First-principles data

FrMnCl3 (P63/mmc) | DFT-PBEsol (remark: not the ground state) | cell volume (Z = 2): 284.4 Å³ | volume per atom: 28.44 Å³